[DFT-PBEsol] monoclinic KRbSrZn₂Se₄ (space group Cm): static k value = 10.6
[DFT-r2SCAN] tetragonal Tl₂PbNpF₈ (space group I-4m2): E_hull = 20 meV per atom, cohesive energy (E_coh) = 4.48 eV per atom, mass density = 7.72 g/cm^3, formation energy with SOC = -2.885 eV per atom
[DFT-r2SCAN] cubic Mg₂Rh₆N (space group Fm-3m): Rh 4d PDOS at EF (states/eV/Rh atom) = 0.80, N 2p PDOS at EF (states/eV/N atom) = 0.17
[DFT-r2SCAN] tetragonal YTaIr₂Al (space group I-4m2): DOS at EF with SOC = 0.88 per eV per atom, binding energy per atom relative to free atoms (SOC included) = 6.46 eV per atom
[Boltzmann transport at a constant relaxation time (r2SCAN's bands fitted to HSE06's, with spin-orbit coupling)] Cu3HgZn2GaSiTe8 (space group P222), temperature: 600, bands: hse06, doping: 19: S (p = 10¹⁹ cm⁻³, T = 600 K, constant τ) = 346 μV K⁻¹, hole inertial (conductivity) effective mass at 600 K for p = 10¹⁹ cm⁻³ = 0.51 m₀, p-type complexity factor Nv*K* at 600 K and p = 10¹⁹ cm⁻³ = 1.7, maximum p-type power factor at 600 K (τ = 10 fs) = 14.7 μW/(cm K²), maximum p-type power factor along the best axis at 600 K (τ = 10 fs) = 15.2 μW/(cm K²), ratio of the maximum p-type power factor along the best axis to the worst-axis power factor at the same carrier concentration and 600 K = 1.1
[DFT-r2SCAN] hexagonal HfZr (space group P-6m2): magnetic moment = 0.00 μB/atom
[DFT-r2SCAN] monoclinic Ba₂CuF₇ (space group C2/c): rigidity modulus = 20.8 GPa, elastic modulus (E) = 54.7 GPa, Poisson ratio (ν) = 0.32, mass density = 4.96 g/cm^3, bulk modulus B = 47.8 GPa, universal anisotropy factor AU = 1.4
[r2SCAN+rVV10 shifted to the HSE06 gap] Na3UGe2Se6 (space group C2/m): computed excess of the optical onset over the energy gap = 0.16 eV, optical absorption edge at 10 μm⁻¹ (direct transitions only) = 2.26 eV, direct optical absorption coefficient α at λ = 589 nm = 8.0 per μm, ideal solar cell efficiency for a 0.5 μm thick absorber with direct absorption only = 26.7 %
[DFT-r2SCAN] Ta2N (space group P-31m): average linear thermal expansion coefficient at 1000 K = 6.2 ppm/°C, average linear thermal expansion coefficient at 1300 K = 6.3 ppm/°C
[optPBE-vdW] orthorhombic SrCu₂Al₃ (space group Cmcm), neutral Sr-site vacancy, 24-atom cell, from the pure elements (remark: doubtful: it includes the strain energy of another functional's geometry): formation enthalpy = 2.09 eV
[DFT-r2SCAN] monoclinic Ag₃ZrF₇ (space group Cm) (remark: signs depend on the cell's orientation): SHG tensor component d33 = -2.46 pm/V, SHG tensor component d13 = 1.06 pm/V, SHG tensor component d11 = 0.58 pm/V, SHG tensor component d32 = -0.54 pm/V, SHG tensor component d31 = 0.03 pm/V, SHG tensor component d12 = -0.01 pm/V
[DFT-HSE06] rocksalt ThN, (0 0 1) face, 15.4 Å film: computed band gap Eg = 0.00 eV
[r2SCAN with HSE06's shift] a-Sn₀.₅₈Ga₀.₂₅Zn₀.₁₇O₁.₇₀₅ (remark: a learned potential made the glass): real part of the refractive index at 633 nm = 2.034
[DFT-HSE06] tetragonal ZrGeO₄ (space group I4₁/amd), (1 1 0) face, 9.5 Å film: computed lowest direct band-gap energy E_dir = 5.446 eV
[DFT-r2SCAN] tetragonal BaZnIn₃ (space group I-4m2): resistivity × MFP, worst axis = 25.4 ×10⁻¹⁶ Ω m²
[DFT-r2SCAN] monoclinic PdRh₂Se₄ (space group C2/m): colour parameter L* = 77, CIE a* = 1, CIELAB b* = 5, chroma C* = 5